Computed values

formula & symmetry & method & result \\
\hline
CoNbO4 & C2/m & r²SCAN+U & K/G 2.35; longitudinal sound velocity v$_L$ 7.71 km/s; transverse sound velocity 4.01 km/s; mean sound velocity v$_m$ 4.49 km/s; T$_{Debye}$ 588 K; minimum phonon thermal conductivity 1.7 W/mK \\
CuZn$_3$O(PO$_4$)$_2$ & C2/m & HSE & computed bandgap 3.50 eV \\